First-principles data

Cu2ThSb2 (P-3m1), on the lattice of Na2ThSb2
functional: PBEsol
frequency of the lowest Γ-point optical mode (negative values denote imaginary frequencies): 95.00 1/cm